Simulation summary

1. RbMoO3(IO3) (Pna21), Cl on O's site, site 4a at 0.07 0.16 0.56, in equilibrium with the phases into which the crystal would decompose: r2SCAN with HSE06 band edges (remark: further charges may be stable) formation energy for EF in the middle of the band gap 1.65 eV
2. orthorhombic Cr₃Ir₅ (Cmmm): r2SCAN calculated bandgap 0.0 eV
3. tetragonal Ti₂IrPd (P4/mmm): r2SCAN principal component of the electric field gradient at the titanium site -1.01 ×10²¹ V/m², EFG asymmetry (Ti) 0.89, absolute value of the nuclear quadrupole coupling constant of titanium 6.05 MHz, highest pure quadrupole resonance frequency of titanium 1.19 MHz, principal component of the electric field gradient at the palladium site 2.54 ×10²¹ V/m², EFG asymmetry (Pd) 0.00
4. orthorhombic Ba₅P₂O₂ (Ima2): r2SCAN+rVV10 and r2SCAN (remark: signs depend on the cell's orientation) piezoelectric charge coefficient d15 -4.3 pC/N, piezoelectric charge coefficient d24 -4.9 pC/N, piezoelectric charge coefficient d31 -17.2 pC/N, piezoelectric charge coefficient d32 -6.6 pC/N, piezoelectric charge coefficient d33 26.0 pC/N
5. orthorhombic Sr₃Pt₂Au₂Ge₄ (Immm): r2SCAN partial DOS of Sr 4d states at EF per eV and Sr atom 0.48, partial DOS of Pt 5d states at EF per eV and Pt atom 0.40, partial DOS of Au 5d states at EF per eV and Au atom 0.076, partial DOS of Ge 4s states at EF per eV and Ge atom 0.033, partial DOS of Ge 4p states at EF per eV and Ge atom 0.50
6. cubic ScIrPdIn (F4̄3m): r2SCAN partial DOS of Sc 3d states at EF per eV and Sc atom 0.45, partial DOS of Ir 5d states at EF per eV and Ir atom 0.50, partial DOS of Pd 4d states at EF per eV and Pd atom 0.28, partial DOS of In 5s states at EF per eV and In atom 0.050, partial DOS of In 5p states at EF per eV and In atom 0.38
7. orthorhombic AgF₃ (Pnma), at a temperature of 300 K: r2SCAN ω at 50% κph accumulation 76 cm^-1, ω at 90% κph accumulation 447 cm^-1
8. rhombohedral Sc₂PbSnO₆ (R3): HSE06 calculated minimum vertical band gap 3.604 eV
9. tetragonal Pr₅Ga₃ (P4/ncc): r2SCAN Ga–Ga nearest-neighbor distance 2.65 angstrom, minimum praseodymium–gallium bond distance d_min 3.11 angstrom
10. monoclinic Cr₃PtP₄ (Pm): r2SCAN net spin magnetisation including spin-orbit coupling 3.71 μB per formula unit
11. cubic Sr₂NF (Fd3̄m), V_N center, at the allowed chemical potentials that minimize its formation energy: r2SCAN with HSE06 band edges formation energy for EF in the middle of the band gap 0.42 eV
12. monoclinic Sr₂Pt₂GaSn₃ (Cm): r2SCAN ratio of absorption cross-section to particle volume for a small sphere suspended in water at wavelengths of 400 to 700 nm 18 μm²/μm³, ratio of absorption cross-section to particle volume for a small sphere suspended in water at wavelengths of 700 to 1350 nm 7.9 μm²/μm³
13. trigonal Bi₄GeTe₆S (P3̄m1): r2SCAN+rVV10 electron density-of-states effective mass 0.54 m₀, conduction band effective density of states Nc at room temperature 9.9e+18 per cm³, CB1–CB2 separation 0.34 eV, hole effective mass mh* 0.32 m₀, m*_DOS,h 0.31 m₀, Nv at room temperature 4.4e+18 per cm³
14. triclinic LiMn₂(P₂O₇)₂ (P1): r2SCAN+U net magnetic moment μ 0.3 μB/atom
15. Hf3Ni2Ir (Cmmm): r2SCAN principal component of the electric field gradient at the nickel site -0.26 ×10²¹ V/m², EFG asymmetry (Ni) 0.44, absolute value of the nuclear quadrupole coupling constant of nickel 1.03 MHz, highest pure quadrupole resonance frequency of nickel 0.532 MHz
16. cubic Mn₂CoSn (F4̄3m), uniaxial [111] strain of +1.2%: HSE03 calculated bandgap 0.0 eV